DFT results

Task: estimate the r2SCAN result for β-PtO2 in Pnnm.
Answer: volume of the unit cell 64.26 Å³ and number of formula units Z 2

Q: What does PBE+D3 give for Zn2In2S5 in R3m?
A: The volume of the unit cell (hexagonal axes, 27 atoms) is 589.1 Å³.

Q: What does MACE-MPA-0 (machine-learned potential) give for Zr4NbGa3 in I4/mcm?
A: The volume of the unit cell is 614.8 Å³, the number of atoms in the cell is 32 and the volume per atom is 19.21 Å³.

Task: estimate the r2SCAN result for SrLu2O4 in Cmcm.
Answer: volume of the unit cell 394.2 Å³, number of formula units Z 4 and volume per atom 14.08 Å³

Q: What does r2SCAN+SOC give for Pd2Te in P63/mmc?
A: The volume of the unit cell is 117.1 Å³ and the number of formula units Z is 2.

Q: What does PBEsol give for Cu4ZrSnTe6 in Cm?
A: The volume of the unit cell is 667.2 Å³, the number of formula units Z is 2 and the volume per atom is 27.80 Å³.

Q: What does r2SCAN give for LiVCl3 in R3c?
A: The volume of the unit cell (hexagonal axes, 30 atoms) is 584.7 Å³.

Task: estimate the HSE06 result for CsLaNb2O7 in P4/mmm.
Answer: volume of the unit cell (Z = 1) 172.7 Å³ and volume per atom 15.70 Å³

Q: What does rev-vdW-DF2 give for F in Fmmm?
A: The volume of the unit cell (8 atoms) is 114.4 Å³.

Task: estimate the r2SCAN+rVV10 result for Rb7Ce3GdMnS12 in C2.
Answer: volume of the unit cell 1353 Å³ and number of formula units Z 2

Task: estimate the PET-OMat-S (machine-learned potential) result for CaPtIn2 in Cmcm.
Answer: volume of the unit cell 372.6 Å³, number of formula units Z 4 and volume per atom 23.29 Å³

Q: What does r2SCAN give for Sn4PbGeS2Te4 in Cm?
A: The volume of the unit cell (24 atoms) is 726.6 Å³ and the volume per atom is 30.27 Å³.

Q: What does PET-MAD-S 1.6 (machine-learned potential) give for Cd2SnS2Te in P3m1?
A: The volume of the unit cell is 144.4 Å³, the number of atoms in the cell is 6 and the volume per atom is 24.07 Å³.

Q: What does r2SCAN give for ZrTaRu2SbTe in P-4m2?
A: The volume of the unit cell (Z = 1) is 120.5 Å³.

Task: estimate the r2SCAN result for Ta3AlC2 MAX phase.
Answer: volume of the unit cell (12 atoms) 158.4 Å³ and volume per atom 13.20 Å³

Q: What does r2SCAN give for WCo2Ni in P4/mmm?
A: The volume of the unit cell is 45.59 Å³ and the number of formula units Z is 1.

Task: estimate the r2SCAN result for CuPO4 in C2/c.
Answer: volume of the unit cell (Z = 4) 297.8 Å³ and volume per atom 12.41 Å³

Q: What does PBEsol give for Ir3Ge2 in P-3m1?
A: The volume of the unit cell (Z = 1) is 76.00 Å³.

Task: estimate the r2SCAN result for Hf in Fm-3m.
Answer: volume of the unit cell (4 atoms) 89.17 Å³

Task: estimate the r2SCAN+rVV10 result for NaAg2SbBr8 in P2/m.
Answer: volume of the unit cell 347.5 Å³, number of formula units Z 1 and volume per atom 28.96 Å³

Q: What does r2SCAN give for CeCdPN in R-3m?
A: The volume of the unit cell (hexagonal axes) is 458.9 Å³, the number of atoms in the cell is 24 and the volume per atom is 19.12 Å³.

Task: estimate the PBE+D3(BJ) result for Sb2Se3 in C2/m.
Answer: volume of the unit cell 522.3 Å³ and number of atoms in the cell 20

Q: What does PET-MAD-S 1.6+D3(BJ) (machine-learned potential) give for 4H-SnS2 in P63mc?
A: The volume of the unit cell (Z = 2) is 137.7 Å³.

Task: estimate the r2SCAN result for Ca2Mg3In in R-3m.
Answer: volume of the unit cell (hexagonal axes, 18 atoms) 489.6 Å³ and volume per atom 27.20 Å³